Simulation summary

Ag2Zn7 (Cmcm) by DFT (r2SCAN) => density ρ 8.45 g cm⁻³, energy above the convex hull of competing phases -2 meV atom⁻¹, cohesion energy 1.82 eV per atom, DOS at E_F 0.19 per eV per atom